Computed values

Q: What does DFT (r2SCAN) give for MgRh3Ir2 (No. 12)?
A: The conventional cell volume (Z = 2) is 170.0 Å³.

Q: What does r²SCAN0 give for sodium holmium tetrafluoride (NaHoF4) (No. 140)?
A: The unit cell volume is 306.0 Å³, the number of formula units Z is 4 and the volume per atom is 12.75 Å³.

Q: What does SevenNet-l3i5 (machine-learned potential) give for Mg2ZnCd3O6 (No. 8)?
A: The unit cell volume (24 atoms) is 348.2 Å³ and the volume per atom is 14.51 Å³.

Q: What does PET-MAD-S 1.6 (machine-learned potential) give for Na2GaBC2 (P-6m2)?
A: The conventional cell volume is 74.88 Å³ and the number of formula units Z is 1.

Task: estimate the SevenNet-0 (machine-learned potential) result for MgGaAl14 (No. 166) (remark: doubtful: it relaxed to a cell whose proportions differ from the given one's by over 8%).
Answer: unit-cell volume (hexagonal axes) 814.2 Å³ and number of formula units Z 3

Q: What does DFT (PBEsol) give for Rh3Ag2Sb (P-3m1)?
A: The unit cell volume is 92.74 Å³, the number of formula units Z is 1 and the volume per atom is 15.46 Å³.

Task: estimate the DFT (r2SCAN) result for Sc2RhZn (No. 225).
Answer: cell volume V (16 atoms) 279.2 Å³

Q: What does PBE+D3(BJ) give for 1T'-tantalum(IV) telluride?
A: The volume of the conventional unit cell (Z = 6) is 454.0 Å³.

Q: What does rev-vdW-DF2 give for SbTe (No. 164)?
A: The unit-cell volume (12 atoms) is 387.5 Å³.

Task: estimate the r²SCAN+D3(BJ) result for MgAcGeBr (No. 166).
Answer: unit-cell volume (hexagonal axes) 735.8 Å³ and number of atoms in the cell 24

Task: estimate the DFT (PBE) result for Mn6IrNiN2 (No. 123).
Answer: unit cell volume (10 atoms) 105.0 Å³ and volume per atom 10.50 Å³

Task: estimate the MACE-MPA-0 (machine-learned potential) result for Co2Ni5Al7 (No. 10).
Answer: conventional cell volume (Z = 1) 166.5 Å³

Task: estimate the PET-MAD-S 1.6 (machine-learned potential) result for Sr2Cu3InO7 (No. 47).
Answer: volume of the conventional unit cell (Z = 1) 158.3 Å³

Task: estimate the DFT (r2SCAN) result for Ta3W2Mo4 (No. 164).
Answer: volume of the conventional unit cell (9 atoms) 147.1 Å³ and volume per atom 16.35 Å³

Task: estimate the r²SCAN+D3(BJ) result for As4Se2S3 (No. 15).
Answer: volume of the conventional unit cell 920.4 Å³, number of formula units Z 4 and volume per atom 25.57 Å³

Q: What does DFT (PBEsol) give for PaRhSn (No. 216)?
A: The unit cell volume is 276.0 Å³ and the number of formula units Z is 4.

Task: estimate the r²SCAN+rVV10 result for LiCa4Ag3 (No. 25).
Answer: volume of the unit cell (Z = 1) 217.6 Å³ and volume per atom 27.20 Å³

Task: estimate the PET-OMat-S (machine-learned potential) result for Re3FeB4 (No. 6).
Answer: volume of the unit cell 77.62 Å³ and number of atoms in the cell 8

Q: What does r²SCAN+U give for CsTlCu2O2 (No. 59)?
A: The unit cell volume (Z = 4) is 539.8 Å³.

Q: What does SCAN give for Ag3TaTe4 (No. 215)?
A: The unit cell volume (8 atoms) is 255.9 Å³.

Task: estimate the DFT (PBEsol) result for Mg2SbN (No. 166).
Answer: conventional cell volume (hexagonal axes, Z = 3) 198.8 Å³

Task: estimate the DFT (r2SCAN) result for Cd2HgSTe2 (No. 44).
Answer: cell volume V 383.0 Å³, number of formula units Z 2 and volume per atom 31.92 Å³

Task: estimate the DFT (LDA) result for potassium chlorostannate (K2SnCl6) (No. 225).
Answer: volume of the conventional unit cell 891.1 Å³ and number of formula units Z 4

Q: What does DFT (r2SCAN) give for Sc5Mg2Ni2Rh (No. 127)?
A: The unit-cell volume is 386.0 Å³ and the number of atoms in the cell is 20.

Task: estimate the r²SCAN+D3(BJ) result for InSbTe3 (No. 8).
Answer: unit cell volume (Z = 2) 321.0 Å³ and volume per atom 32.10 Å³

Q: What does DFT (r2SCAN) give for YRuZnSi2 (No. 119)?
A: The conventional cell volume (Z = 2) is 164.5 Å³.

Q: What does DFT (PBEsol) give for yttrium(III) phosphide (YP) (No. 225)?
A: The unit cell volume (8 atoms) is 175.9 Å³.

Q: What does DFT (PBE) give for wurtzite AlP (P63mc)?
A: The volume of the conventional unit cell (Z = 2) is 83.49 Å³.

Q: What does DFT (LDA) give for chalcopyrite CdSiAs2 (I-42d)?
A: The conventional cell volume (Z = 4) is 368.0 Å³.

Q: What does BEEF-vdW give for HfZr2W3N6 (No. 143)?
A: The volume of the conventional unit cell is 142.0 Å³, the number of atoms in the cell is 12 and the volume per atom is 11.84 Å³.

Task: estimate the DFT (r2SCAN) result for YSc3Te8 (No. 5).
Answer: cell volume V 682.5 Å³, number of atoms in the cell 24 and volume per atom 28.44 Å³

Task: estimate the PET-OMat-S (machine-learned potential) result for dizinc stannate (Zn2SnO4) (No. 122).
Answer: volume of the conventional unit cell (28 atoms) 383.8 Å³ and volume per atom 13.71 Å³